Simulation summary

crystal, space group, theory, result
In3PAs2, P3m1, PBEsol, unit cell volume (6 atoms) 163.6 Å³; volume per atom 27.27 Å³
Ag3CdO4, "P-43n, No. 218", r2SCAN, cell volume V (Z = 2) 213.4 Å³
YScSCl2, "P3m1, No. 156", r2SCAN+rVV10, unit cell volume (Z = 1) 111.2 Å³
Ir2NiGa, "P4/mmm, No. 123", PET-OMat-S (machine-learned potential), unit cell volume 53.66 Å³; number of atoms in the cell 4
C40 tantalum disilicide, -, PET-MAD-S 1.6 (machine-learned potential), unit-cell volume 128.0 Å³; number of atoms in the cell 9; volume per atom 14.23 Å³
AlV3O6, "Cm, No. 8", r2SCAN, volume of the conventional unit cell (Z = 2) 198.4 Å³
Gd3GaO, "Pm-3m, No. 221", r2SCAN, unit cell volume 107.5 Å³; number of formula units Z 1
L12 ScGa3, Pm-3m, MACE-MPA-0 (machine-learned potential), unit-cell volume 70.25 Å³; number of formula units Z 1